Simulation summary

- AlHg2CuTe4 (No. 121), temperature: 300, grain: 20, mass of: Hg, mass: 65.4: Boltzmann equation in r2SCAN, with Hg's mass set to 65.4 mean phonon thermal conductivity κph for 20 nm grains at 300 K from the Boltzmann transport equation with r2SCAN force constants and an altered mass for one atomic species 0.90 W/m·K